Within PET-OMat-S (machine-learned potential), MgO is found to have a conventional cell volume of 77.12 Å³ and a number of atoms in the cell of 8.
FeIn5Ni4 in P4/mmm, tetragonal was studied in PBEsol, where its conventional cell volume equals 150.3 Å³, its number of formula units Z equals 1 and its volume per atom equals 15.03 Å³.
CaTiN2 in Pmmn was studied in r2SCAN, where its conventional cell volume (Z = 2) equals 107.4 Å³ and its volume per atom equals 13.42 Å³.
Ir5Li3NiZn in Cm, monoclinic was studied in PBEsol, where its conventional cell volume (Z = 2) equals 264.0 Å³.